First-principles data

r²SCAN gives Ba3Ti3O12B2 (P-62m, no. 189) a total spin moment of 0.00 μB per formula unit.
r²SCAN gives Ca11Ba (P6/mmm, no. 191) a net moment per formula unit of 0.00 μB.
r²SCAN predicts that AlGaSr4 (P4/mmm, no. 123) has a magnetic moment per formula unit of 0.03 μB.
r²SCAN gives 2H-WSeS a total spin moment of 0.00 μB/formula unit.
rev-vdW-DF2 gives double perovskite OsCaBa2O6 a magnetic moment of 1.81 μB per formula unit.
r²SCAN predicts that skutterudite RhP3 has a total spin moment of 0.00 μB/formula unit.
r²SCAN predicts that Hf6Be15B8 (Fm-3m) has a total moment μ_tot of 0.00 μB per formula unit.
GGA-PBE gives CCTO (Ti4Cu3CaO12) (remark: other calculations of this phase find no net moment) a magnetic moment of 2.99 μB/formula unit.
r2SCAN+rVV10 predicts that Bi5TiTm3 (P63/mcm, no. 193) (remark: 4f moments left out) has a total magnetic moment of 0.00 μB/formula unit.
r²SCAN gives Os3Mg8SiH18 (Pm-3m, no. 221) a net moment of 0.00 μB/formula unit.
r²SCAN predicts that CaLi2Te2 (P-3m1, no. 164) has a total moment μ_tot of 0.00 μB per formula unit.
optB88-vdW predicts that gamma′-GaSe has a total magnetic moment of 0.00 μB/formula unit.
r²SCAN predicts that MnCu4Te4 (I-42m, no. 121) has a magnetic moment of 3.56 μB/formula unit.
r2SCAN+U predicts that PaNiBa2O6 (Fm-3m, no. 225) has a net magnetic moment of 1.0 μB/formula unit.
GGA-PBE predicts that Ni2CoMnB4 (Pm, no. 6) (remark: another spin order may be lower) has a total spin moment of 0.69 μB/formula unit.
r²SCAN predicts that Ga2Mo2C (P63/mmc, no. 194) has a magnetic moment of 0.00 μB/formula unit.
r²SCAN predicts that Ti2Sb (I4/mmm, no. 139) has a magnetic moment per formula unit of 0.00 μB.
GGA-PBEsol predicts that spinel Cr2HgS4 has a total spin moment of 5.99 μB/formula unit.
r²SCAN gives TlAg2F6 (P21/c) a total magnetic moment of 1.00 μB/formula unit.
r2SCAN+U predicts that Fe7Pb7F34 (P-1, no. 2) has a magnetic moment of 6.00 μB/formula unit.
r²SCAN gives Pt2IrNi2 (P2/m, no. 10) a total spin moment of 2.91 μB/formula unit.
r²SCAN gives MgMnSn2O6 (R3) (remark: another spin order may be lower) a net magnetic moment of 5.0 μB/formula unit.
r²SCAN predicts that ZnZr5Sb2 (I4/mcm, no. 140) has a magnetic moment per formula unit of 0.00 μB.
GGA-PBE predicts that WP2 (Cmc21, no. 36) has a magnetic moment of 0.00 μB/formula unit.